Computed values

Compound, Space group, Theory, Volume [Å³/atom]
Au2Al, No. 62, r2SCAN, 16.5
BiI2Cl, No. 12, r2SCAN+rVV10, 40.2